DFT results

HSE06 predicts that BaWO4 (I41/amd) has a total moment μ<sub>tot</sub> of 0.00 μB per formula unit.